Simulation summary

[r²SCAN+rVV10] I-Cu2MoS4 (I-42m), at 600 K: lattice thermal conductivity along the a axis = 4.4 W m-1 K-1, lattice thermal conductivity along [010] = 4.4 W m-1 K-1, lattice thermal conductivity along [001] = 0.86 W m-1 K-1
[PBEsol+DMFT at 600 K with U = 6.7 eV and a fixed double counting] intermetallic Co12Ni (No. 148), u: 6.7, double counting: fixed, bands: pbesol, kelvin: 600: share of the density of states projected onto magnetic ions at the poorer gap edge in dynamical mean-field theory (0 if there is no gap or a wide band sets it) = 0.00 %
[DFT (PBEsol)] hexagonal NbSi2, (21-31) surface: surface formation energy = 2.4 J/m2
[Boltzmann equation in PET-MAD, on a structure that the potential relaxed and DFT didn't] Nb2SiTe4 (No. 14), temperature: 300: average lattice thermal conductivity at 300 K from the Boltzmann transport equation with a machine-learned potential = 8.46 W m-1 K-1, isotopically pure mean κ_L at 300 K (MLIP, BTE) = 8.58 W m-1 K-1, MLIP-BTE average phonon linewidth normalized by frequency at 300 K = 1.27 %, proportion of lattice thermal conductivity due to interband phonon tunnelling at 300 K (Boltzmann transport, machine-learned interatomic potential) = 0.98 %, four-phonon scattering fraction for heat-carrying phonons at 300 K (BTE, MLIP) = 4.5 %, Λ at κ_cum/κ_L = 0.5 (MLP-based phonon BTE, 300 K) = 93.7 nm
[mTASK] intermetallic CuRh5Al9 (No. 146), at 3 GPa: D(E) averaged from about 0.4 eV below to about 0.4 eV above E_F = 0.369 states/eV per atom
[DFT (r2SCAN)] La6Ni6P16S (No. 217), (211) surface, no spin: surface formation energy = 1.2 J/m2
[DFT (PBEsol)] intermetallic LuNi4Ga2Al (No. 166), +1% biaxial strain in the (10-10) plane: cell volume per atom = 14 Å³ per atom
[r²SCAN+rVV10 shifted to the HSE06 gap] C11H10AgN3O3 (No. 13): refractive index n_b at 589 nm = 1.78, n (λ = 589 nm, E at 12° to a) = 1.85, 589 nm refractive index for polarization 16° off the c-axis = 1.92